DFT results

crystal; space group; system; functional; remark; result; experimental value
wurtzite BeO; P63mc; F on O's site; PBE0; -; "metastable charge-state transition level (+/0) referenced to the VBM 8.62 eV; metastable charge-state transition level (0/-) referenced to the VBM 7.77 eV; metastable charge-state transition level (-/2-) referenced to the VBM 9.81 eV"; -
tetragonal Sc11Ge10; I4/mmm, no. 139; -; DFT (r2SCAN); -; "average interband ε2 from 800 to 2500 nm 30.3; ⟨σ_abs⟩/V over the 700–1350 nm band for a small sphere in H₂O 4.4 μm² per μm³; ⟨σ_abs⟩/V over the 400–700 nm band for a small sphere in H₂O 12.7 μm² per μm³"; -
In2Al2PAs3; P-4m2; +1% biaxial strain in the (110) plane; DFT-PBEsol; -; wavenumber of the lowest-lying optical phonon at the Brillouin zone centre (negative if imaginary) 54.79 cm-1; -
hexagonal MnCsBr3; P63/mmc, no. 194; at 300 K; r2SCAN+U+rVV10; -; "frequency at which the normalised accumulated lattice thermal conductivity reaches 50% 45 cm-1; frequency at which the normalised accumulated lattice thermal conductivity reaches 90% 148 cm-1"; -
monoclinic SrSbAs; P21/m, no. 11; -; r2SCAN+rVV10; -; "L* 77; a* coordinate in CIELAB color space -1; b* coordinate in CIELAB colour space 8; metric chroma C*ab 8"; -
monoclinic V2AgTlO6; C2/c, no. 15; free carriers (electrons); r2SCAN + spin-orbit coupling; The electrons are so heavy that they may hop rather than move in bands, which the calculation assumes; "Seebeck coefficient S at T = 600 K and doping concentration 1e+18 cm⁻³ -827 μV K⁻¹; Seebeck coefficient S at T = 600 K and doping concentration 1e+19 cm⁻³ -629 μV K⁻¹; Seebeck coefficient S at T = 600 K and doping concentration 1e+20 cm⁻³ -430 μV K⁻¹; Seebeck coefficient S at T = 600 K and doping concentration 1e+21 cm⁻³ -231 μV K⁻¹"; -
non-crystalline silicon boron oxynitride (B/(Si+B) = 0.09, N/(N+O) = 0.85); -; -; r2SCAN+rVV10; a learned potential made the glass; "harmonic vibrational heat capacity per unit mass at 500 K 0.975 J/(g K); harmonic vibrational heat capacity per unit mass at 600 K 1.05 J/(g K)"; -
tetragonal CaBaO2; P4/mmm, no. 123; -; DFT (LDA); -; volume 17.3 A^3/atom; -
α-TiNBr; Pmmn; C on N's site, in equilibrium with the phases into which the crystal would decompose; r2SCAN+rVV10 with HSE06 band edges; further charges may be stable; "defect formation energy of the +1 charge state for EF at the valence band edge 2.25 eV; defect formation energy of the 0 charge state for EF at the valence band edge 3.55 eV; defect formation energy of the -1 charge state for EF at the valence band edge 3.58 eV"; -
Sr2TiSiO6; P21/m; -; DFT (r2SCAN); -; formation energy from the elements -3.28 eV per atom; -
orthorhombic PdCaSr2; Cmcm, no. 63; -; DFT (r2SCAN); -; "reflectance at 450 nm 40 %; reflectance at 550 nm 62 %; reflectance at 633 nm 66 %; reflectance at 650 nm 67 %"; -
rhombohedral NbB2; R-3m, no. 166; -; DFT-PBEsol; -; computed band gap 0.00 eV; NbB2 (AlB2 type, P6/mmm): band gap = 0 eV (a metal, no gap)